compound  symmetry  case  theory  remark  result
SnGe2O6  C2/c  CB electrons  r²SCAN with spin–orbit coupling  -  maximum PF/τ at 300 K 2.4 ×10¹⁰ W/(m K² s); maximum PF/τ at 600 K 6.7 ×10¹⁰ W/(m K² s); maximum PF/τ at 900 K 12 ×10¹⁰ W/(m K² s)
hafnium diarsenide  Pnma  p-type carriers  r²SCAN with spin–orbit coupling  The undoped crystal's own electrons and holes change the coefficient by 10 μV/K or more up to 10²⁰ per cm³ at 300 K, up to 10²⁰ at 600 K and up to 10²¹ at 900 K, and the second set's often at heavier doping and lower temperature too. Those values, of which some even have their sign reversed, hang on the overlap, and on giving electrons and holes the same relaxation time. r2SCAN can close a real gap  maximum PF/τ at 300 K 2.6 ×10¹⁰ W/(m K² s); maximum PF/τ at 600 K 7.3 ×10¹⁰ W/(m K² s); maximum PF/τ at 900 K 12 ×10¹⁰ W/(m K² s)
lead zirconate  Pbam  p-type carriers  HSE06 with spin–orbit coupling  -  maximum PF/τ at 300 K 11 ×10¹⁰ W/(m K² s); maximum PF/τ at 600 K 23 ×10¹⁰ W/(m K² s); maximum PF/τ at 900 K 32 ×10¹⁰ W/(m K² s)
Ba10(PO4)6S  P-3  electrons  HSE06 with spin–orbit coupling  -  maximum PF/τ at 300 K 4.5 ×10¹⁰ W/(m K² s); maximum PF/τ at 600 K 9.0 ×10¹⁰ W/(m K² s); maximum PF/τ at 900 K 11 ×10¹⁰ W/(m K² s)
SrZn(CO3)2  R-3  holes  r²SCAN with spin–orbit coupling  -  maximum PF/τ at 300 K 20 ×10¹⁰ W/(m K² s); maximum PF/τ at 600 K 29 ×10¹⁰ W/(m K² s); maximum PF/τ at 900 K 32 ×10¹⁰ W/(m K² s)
ZnBiO2F  P4mm  p-type carriers  r²SCAN with spin–orbit coupling  -  maximum PF/τ at 300 K 12 ×10¹⁰ W/(m K² s); maximum PF/τ at 600 K 22 ×10¹⁰ W/(m K² s); maximum PF/τ at 900 K 33 ×10¹⁰ W/(m K² s)
PtRuZr2Sb2  I-42d  p-type carriers  HSE06 with spin–orbit coupling  -  maximum PF/τ at 300 K 20 ×10¹⁰ W/(m K² s); maximum PF/τ at 600 K 53 ×10¹⁰ W/(m K² s); maximum PF/τ at 900 K 78 ×10¹⁰ W/(m K² s)
Pd2BaP2  P4/mmm  CB electrons  r²SCAN with spin–orbit coupling  The undoped crystal's own electrons and holes change the coefficient by 10 μV/K or more up to 10²¹ per cm³ at 300 K, up to 10²¹ at 600 K and up to 10²¹ at 900 K, and the second set's often at heavier doping and lower temperature too. Those values hang on the overlap, and on giving electrons and holes the same relaxation time. r2SCAN can close a real gap  maximum PF/τ at 300 K 0.054 ×10¹⁰ W/(m K² s); maximum PF/τ at 600 K 0.66 ×10¹⁰ W/(m K² s); maximum PF/τ at 900 K 2.0 ×10¹⁰ W/(m K² s)
AlPt2Zr2Sb  I-42d  CB electrons  HSE06 with spin–orbit coupling  -  maximum PF/τ at 300 K 12 ×10¹⁰ W/(m K² s); maximum PF/τ at 600 K 30 ×10¹⁰ W/(m K² s); maximum PF/τ at 900 K 51 ×10¹⁰ W/(m K² s)
Ca2ZnPN  P21/m  holes  HSE06 with spin–orbit coupling  -  maximum PF/τ at 300 K 6.4 ×10¹⁰ W/(m K² s); maximum PF/τ at 600 K 20 ×10¹⁰ W/(m K² s); maximum PF/τ at 900 K 34 ×10¹⁰ W/(m K² s)
BiSb3Te6  Cm  CB electrons  HSE06 with spin–orbit coupling  -  (S²σ/τ)_max at T = 600 K subject to abs(S) ≥ 100 μV/K 11 ×10¹⁰ W/(m K² s); (S²σ/τ)_max at T = 900 K subject to abs(S) ≥ 100 μV/K 16 ×10¹⁰ W/(m K² s)
Ga2InAs3  Cc  p-type carriers  HSE06 with spin–orbit coupling  -  maximum PF/τ at 300 K 7.5 ×10¹⁰ W/(m K² s); maximum PF/τ at 600 K 27 ×10¹⁰ W/(m K² s); maximum PF/τ at 900 K 52 ×10¹⁰ W/(m K² s)
Cs2KBiF6  Fm-3m  electrons  HSE06 with spin–orbit coupling  The electrons are so heavy that they may hop rather than move in bands, which the calculation assumes  maximum PF/τ at 300 K 11 ×10¹⁰ W/(m K² s); maximum PF/τ at 600 K 14 ×10¹⁰ W/(m K² s); maximum PF/τ at 900 K 13 ×10¹⁰ W/(m K² s)
γ-tellurium dioxide  -  CB electrons  r²SCAN with spin–orbit coupling  -  maximum PF/τ at 300 K 8.4 ×10¹⁰ W/(m K² s); maximum PF/τ at 600 K 23 ×10¹⁰ W/(m K² s); maximum PF/τ at 900 K 35 ×10¹⁰ W/(m K² s)
strontium hafnate  Imma  p-type carriers  HSE06 with spin–orbit coupling  -  maximum PF/τ at 300 K 31 ×10¹⁰ W/(m K² s); maximum PF/τ at 600 K 58 ×10¹⁰ W/(m K² s); maximum PF/τ at 900 K 70 ×10¹⁰ W/(m K² s)
Zn2AsO5H  P-1  CB electrons  HSE06 with spin–orbit coupling  -  maximum PF/τ at 300 K 2.5 ×10¹⁰ W/(m K² s); maximum PF/τ at 600 K 7.0 ×10¹⁰ W/(m K² s); maximum PF/τ at 900 K 13 ×10¹⁰ W/(m K² s)